First-principles data

Compound & Symmetry & Functional & Result \\
\hline
tantalum arsenide (Ta$_{5}$As$_{4}$) & I4/m & r2SCAN & cell volume 333.5 Å³; number of atoms in the cell 18 \\
hafnium titanium germanide (HfTiGe$_{2}$) & P2/m & GAM & cell volume 67.10 Å³; number of formula units Z 1 \\
cesium palladium selenide (Cs$_{2}$PdSe$_{2}$) & Immm & PBEsol & cell volume (Z = 2) 311.3 Å³ \\
full-Heusler NbFe$_{2}$Al & Fm$\bar{3}$m & PBE & cell volume 207.4 Å³; number of formula units Z 4; volume per atom 12.96 Å³ \\
La2Ce3YN6 & C2/m & r2SCAN & cell volume 401.8 Å³; number of formula units Z 2 \\
Al3BN4 & P-43m & PBE & cell volume (Z = 1) 75.06 Å³ \\
Ti$_{6}$AsPO & Cm & MACE-MPA-0 (machine-learned potential) & cell volume (Z = 2) 253.5 Å³ \\
Ba$_{2}$V$_{4}$Te$_{3}$O$_{18}$ & C2/c & vdW-DF2 & cell volume (108 atoms) 1783 Å³; volume per atom 16.51 Å³ \\
cesium copper iodide (Cs$_{3}$Cu$_{2}$I) & P4/mmm & LDA & cell volume (Z = 1) 217.7 Å³ \\
Sc-Rh-Ga compound ScRh$_{2}$Ga$_{4}$ & R$\bar{3}$m & r2SCAN+rVV10 & cell volume (hexagonal axes, Z = 3) 330.6 Å³ \\
27R-SiC & - & non-SCC DFTB (tight binding) & cell volume (hexagonal axes, 54 atoms) 569.5 Å³ \\
La-Mg-Ag compound LaMgAg$_{2}$ & Amm2 & r2SCAN & cell volume 198.6 Å³; number of atoms in the cell 8 \\
aluminum gallium oxide (AlGa$_{3}$O$_{6}$) & Cm & MACE-MPA-0+D3(BJ) (machine-learned potential) & cell volume (20 atoms) 206.8 Å³ \\
hcp Ta & P63/mmc & PBE & cell volume (2 atoms) 37.25 Å³ \\
cesium sodium niobium selenide (Cs$_{2}$NaNbSe$_{4}$) & I$\bar{4}$2m & LDA+SOC & cell volume 508.8 Å³; number of atoms in the cell 16 \\
Ru3As2 & P-3m1 & rMS-RPBEl & cell volume 75.69 Å³; number of formula units Z 1 \\
Ti-Mo-Zn compound Ti$_{3}$Mo$_{2}$Zn & P4/mmm & PBEsol & cell volume (6 atoms) 91.96 Å³ \\
AgScS2 & P3m1 & r2SCAN & cell volume 83.52 Å³; number of atoms in the cell 4 \\
potassium nitride (KN$_{3}$) & R$\bar{3}$m & r2SCAN+rVV10 & cell volume (hexagonal axes, 12 atoms) 236.8 Å³ \\
CuAg15B16O32 & No. 1 & r2SCANh & cell volume (Z = 1) 910.7 Å³ \\
InGa2Al2P3Sb2 & Cm & HSE06 & cell volume (20 atoms) 489.4 Å³; volume per atom 24.47 Å³ \\
BaBe$_{2}$(BO$_{3}$)F$_{3}$ & P6$_{3}$22 & r2SCAN+rVV10 & cell volume (20 atoms) 234.6 Å³; volume per atom 11.73 Å³ \\
PtIrGeSi & Pmn2$_{1}$ & MACE-MPA-0 (machine-learned potential) & cell volume 124.3 Å³; number of formula units Z 2 \\
In$_{2}$Ga$_{2}$Se$_{3}$Te & R3m & PBE+D3(BJ) & cell volume (hexagonal axes) 672.1 Å³; number of formula units Z 3; volume per atom 28.01 Å³ \\